Computed values

SrCl₂ (strontium chloride), Cl vacancy hopping, fluorite-type, q = +1 | RPA+ on r2SCAN's orbitals | energy barrier of the shortest elementary jump (3.50 Å): 0.22 eV
β-BiI (C2/m) | r2SCAN+rVV10 | elastic tensor component C11: 22.4 GPa | elastic tensor component C12: 15.4 GPa | elastic tensor component C13: 8.6 GPa | elastic tensor component C22: 47.2 GPa | elastic tensor component C23: 3.9 GPa | elastic tensor component C33: 28.9 GPa
intermetallic CaYGa₆ (Pmm2, #25) | DFT (r2SCAN) | ε_2 at 0.5 eV excluding the intraband (Drude) term: 97 | ε_2 at 0.75 eV excluding the intraband (Drude) term: 51 | ε_2 at 1 eV excluding the intraband (Drude) term: 42 | ε_2 at 1.25 eV excluding the intraband (Drude) term: 41 | ε_2 at 1.5 eV excluding the intraband (Drude) term: 41 | ε_2 at 2 eV excluding the intraband (Drude) term: 27
Cu4O(SeO3)3 (P-1) | DFT (r2SCAN) | elastic tensor component C24: 3.6 GPa | elastic tensor component C25: 4.3 GPa | elastic tensor component C26: -14.9 GPa | elastic tensor component C34: 8.2 GPa | elastic tensor component C35: 9.3 GPa | elastic tensor component C36: -3.4 GPa
monoclinic HfO₂, Hf-site Ti complexed with Hf-site Sr | DFT (r2SCAN) (remark: the host may rearrange around Sr_Hf–Ti_Hf(+1); a lower state of Sr_Hf–Ti_Hf(+1) may be missing; the host may rearrange around Sr_Hf–Ti_Hf(0)) | donor level (0/+) above E_v: -0.08 eV
intermetallic Fe₅RuIr₆ (Immm, #71) | DFT (r2SCAN) | plasma frequency ω_p: 4.05 eV | RMS Fermi velocity: 3.55 ×10⁵ m/s | bulk resistivity × electron mean free path: 11.8 ×10⁻¹⁶ Ω m² | lowest Drude plasma frequency: 3.41 eV | maximum Drude plasma frequency: 4.48 eV | product of bulk resistivity and mean free path (ρ_0λ) along the optimal axis: 9.55 ×10⁻¹⁶ Ω m²
BeTi on amorphous ZrO2 | DFT (r2SCAN) (remark: a learned potential made the glass) | work function Φ of the detached electrode: 3.67 eV | unrelaxed work of separation: 4.32 J m-2
Sb₂TeSe₂ (0001) deposited on hexagonal CdS (0001)A | r2SCAN+rVV10 with HSE06 band edges | conduction-band edge of Sb₂TeSe₂ above that of CdS: -1.21 eV
Sr2Ti4O9F2 (C2/m) | hybrid DFT (HSE06) | clamped-ion dielectric permittivity ε(∞): 4.20 | refractive index (RI): 2.05 | Δn: 0.080 | below-bandgap Fresnel reflectance: 0.119 | electronic contribution to the polarizability: 25.8 Å³ per formula unit
Ga3AlP2Sb2 (P3m1) | PET-OMat-S (machine-learned potential) | V/N: 25.4 A^3/atom
intermetallic Sc₂Zn₁₅In₂ (R-3m, #166) | DFT (r2SCAN) | Zn–Zn nearest-neighbor distance: 2.47 angstrom | minimum Zn–In interatomic distance: 2.71 angstrom | minimum Sc–Zn interatomic distance: 3.07 angstrom
ScCuAs₂O₇ (C2, #5) | DFT (r2SCAN) | electron effective mass m*: 0.48 m₀
Ga₆PAs₅ (R3, #146), neutral P antisite on the As site (site 1 of 3), periodic cell with 24 atoms | hybrid DFT (HSE06) | calculated largest E_g near the Fermi energy: 1.566 eV | calculated highest occupied to lowest unoccupied eigenvalue gap: 1.566 eV
CaPtZn (Pnma) | DFT (r2SCAN) | ΔE_f: -0.86 eV/atom
C17H15N2O2 (Cc) | hybrid DFT (HSE06) | calculated E_g (direct): 2.82 eV
RhSnS (rhodium tin sulfide) (P2₁/c, #14), electron carriers | HSE06 + SOC | S (900 K, doping 1e+18 cm⁻³): 196 μV/K | S (900 K, doping 1e+19 cm⁻³): 59 μV/K | S (900 K, doping 1e+20 cm⁻³): -341 μV/K | S (900 K, doping 1e+21 cm⁻³): -189 μV/K
La₂MnRh₃Sb₄ (lanthanum manganese rhodium antimonide) (P-4m2, #115) | DFT (r2SCAN) | Fermi-level density of states g(E_F) in the presence of SOC: 0.44 per eV per atom
intermetallic Mg₇In₆ (R-3m, #166) | DFT (r2SCAN) | small-sphere absorption in water over the 400–700 nm range: 5.2 μm²/μm³ | small-sphere absorption in water over the 700–1350 nm range: 1.1 μm²/μm³
C₆H₁₀O (P2₁2₁2₁, #19) | r2SCAN+rVV10 | compression modulus: 11 GPa
intermetallic La₂ScIn₂ (C2/m, #12) | DFT (r2SCAN) | logarithmic derivative of the magnetic moment with respect to volume: 1.43 | bulk modulus B: 48.3 GPa
WRuB (tungsten ruthenium boride) (Pnma, #62) | DFT (r2SCAN) | W 5d PDOS at E_F (states/eV/W atom): 0.55 | Ru 4d PDOS at E_F (states/eV/Ru atom): 0.53 | B 2p PDOS at E_F (states/eV/B atom): 0.12
YIn on AlSb(001) | r2SCAN with HSE06 band edges (remark: this method failed its lab check) | electron barrier height: 0.69 eV | hole barrier height: 0.88 eV
C₂₂H₁₂N₂O₂S (P-1, #2) | r2SCAN+D3(BJ) (remark: doubtful) | hole effective mass m_h* harmonically averaged over directions: 5.967 m₀
CoGa(BO3)2 (R-3) | r2SCAN+U | rms thermal displacement of O atoms parallel to c at 298 K: 0.070 angstrom | root-mean-square displacement of oxygen perpendicular to the c axis at 298 K: 0.057 angstrom
intermetallic Ni₂Pd₆Au (C2/m, #12) | DFT (r2SCAN) | net spin moment: 0.40 μ_B/atom
CaPt₅B₂ (calcium platinum boride) (Immm, #71) | DFT (r2SCAN) | EFG tensor eigenvalue V_zz for Ca: 1.91 ×10²¹ V/m² | electric field gradient asymmetry η at the calcium nucleus: 0.19 | Ca quadrupolar coupling constant C_Q (absolute value): 1.88 MHz | highest Ca NQR frequency: 0.401 MHz | EFG tensor eigenvalue V_zz for B: 1.51 ×10²¹ V/m² | electric field gradient asymmetry η at the boron nucleus: 0.29
1L-PbI₂ on a VN (100) electrode | r2SCAN+rVV10 | unrelaxed work of separation W_sep: 0.308 J m-2 | interlayer distance: 3.35 angstrom | contact work function: 3.794 eV | vacuum-level shift ΔE_vac upon sheet adsorption: 0.022 eV
Ba₂BiIrO₆ (barium bismuth iridium oxide) (P-1, #2) | DFT (r2SCAN) | elastic tensor component C45: 3.7 GPa | elastic tensor component C46: 2.6 GPa | elastic tensor component C56: -0.9 GPa
intermetallic In₂CoNiSn₂ (R3m, #160), -0.8% isotropic strain within the (11-20) plane | DFT (r2SCAN) | DOS near E_F (about ±0.2 eV): 0.540 states/eV per atom | energy relative to the unstrained structure: 1.340 meV atom⁻¹ | average in-plane normal stress (+ tensile, − compressive): -1.373 GPa
InAl₂P₃ (indium aluminum phosphide) (Imm2, #44), +1.2% isotropic strain within the (001) plane | M05 | calculated E_g^dir: 3.476 eV
Ce₃Sb₂N₂ (C2/m, #12) | DFT (r2SCAN) | ΔE_hull: 38 meV atom⁻¹ | E_coh per atom: 5.23 eV/atom | crystallographic density D_x: 7.06 g/cm³ | ΔH_f (incl. SOC): -1.446 eV/atom
RbHgCrF₆ (rubidium mercury chromium fluoride) (P312, #149) | hybrid DFT (HSE06) | highest Cr on-site moment magnitude within atom-centered spheres: 2.44 μ_B